Computed values

With r2SCAN+U, we obtain for cobalt trifluoride in C2 a conventional cell volume (Z = 10) of 541.2 Å³ and a volume per atom of 13.53 Å³.
Calculations on Ge1 Mg1 Mn1 O4 in Pnma with HSE yield a conventional cell volume of 325.4 Å³, a number of atoms in the cell of 28 and a volume per atom of 11.62 Å³.
With MACE-MPA-0 (machine-learned potential), we obtain for Ag1 Hf1 Zr1 in I4mm a conventional cell volume of 126.4 Å³ and a number of formula units Z of 2.
With GGA-PBE, we obtain for TaN in P63/mmc a conventional cell volume of 43.69 Å³ and a number of formula units Z of 2.